Calculated properties

Formula  Symmetry  Functional  Result
LiSc2HfTiN5  P41  hybrid DFT (HSE06)  cell volume (Z = 4) 430.8 Å³
Ba4AlSn3  Pmm2  DFT (r2SCAN)  cell volume (8 atoms) 316.6 Å³; volume per atom 39.58 Å³
CaMoB4  P6/mmm  r2SCAN+rVV10  cell volume (Z = 1) 59.86 Å³
SnPtS4  P3m1  PBE+rVV10L  cell volume (6 atoms) 130.0 Å³
MgNiCuSn  F-43m  DFT (r2SCAN)  cell volume (Z = 4) 239.0 Å³
CuGePO  R3m  DFT (r2SCAN)  cell volume (hexagonal axes) 188.8 Å³; number of atoms in the cell 12; volume per atom 15.73 Å³
hexagonal-diamond Ge  -  LAK  cell volume 97.09 Å³; number of atoms in the cell 4; volume per atom 24.27 Å³
Cd2SnO4  Pbam  r2SCAN+rVV10  cell volume 175.7 Å³; number of formula units Z 2
Ba2SrAs2  P-3m1  SOGGA  cell volume (Z = 1) 173.1 Å³
MgSnO2  P4mm  PBE+D3(BJ)  cell volume (Z = 1) 68.76 Å³
Ti2Nb3CN4  Immm  DFT (PBE)  cell volume (Z = 2) 210.3 Å³; volume per atom 10.51 Å³
rock-salt CaS  -  DFT (PBEsol)  cell volume 178.6 Å³; number of atoms in the cell 8
Sr3BeO4  R-3c  r2SCAN+rVV10  cell volume (hexagonal axes) 690.2 Å³; number of atoms in the cell 48; volume per atom 14.38 Å³
CoAuP  P4/nmm  hybrid DFT (HSE06)  cell volume (Z = 2) 83.04 Å³
BaMgSn5  Cc  DFT (PBE)  cell volume (28 atoms) 1008 Å³
Hf2RuNi  Cmmm  DFT (PBE)  cell volume 265.9 Å³; number of atoms in the cell 16
Pb2Sn2Te2SSe  Cm  hybrid DFT (HSE06)  cell volume (16 atoms) 490.9 Å³
AgCuAl2Se4  I-42m  PET-OMat-S (machine-learned potential)  cell volume 378.0 Å³; number of atoms in the cell 16
Sc4RhAu2Ga  R-3m  MACE-MPA-0 (machine-learned potential)  cell volume (hexagonal axes) 453.7 Å³; number of formula units Z 3
AgFeOSe  R3m  DFT (PBE)  cell volume (hexagonal axes) 181.9 Å³; number of atoms in the cell 12; volume per atom 15.16 Å³
InTlF6  R-3  mBEEF  cell volume (hexagonal axes, Z = 3) 375.7 Å³
ordered K0.5Li0.5F  P4/nmm  r2SCAN0  cell volume (8 atoms) 103.1 Å³
Ba2Au2SnAs  P-6m2  DFT (r2SCAN)  cell volume (Z = 1) 179.5 Å³
BaCdAsF  P4/nmm  DFT (r2SCAN)  cell volume 187.7 Å³; number of formula units Z 2